derived from r²SCAN and from the RPA on formation and cohesion (on r²SCAN's orbitals) gives ilmenite-type VCuO3 (space group R-3, #148) an abs(ΔE_f(RPA) − ΔE_f(DFT)) of 0.11 eV/atom.